DFT results

Crystal & Space group & Method & Orbital moments (spins along [0.50 1 −0.32], Co) [μB] & Orbital moments (spins along a, Zr) [μB] & Orbital moments (spins along a, Co) [μB] \\
\hline
Zr$_{2}$CoAl$_{3}$ & R$\bar{3}$m, rhombohedral & r2SCAN + spin-orbit coupling & 0.077 & 0.000 & 0.078 \\